Calculated properties

With hybrid DFT (HSE06), we obtain for Hg on Ag's site in Ag2HgSiS4 (I-42m) a transition level above valence band (+1/0) of 1.51 eV and a transition level below conduction band (+1/0) of 0.02 eV.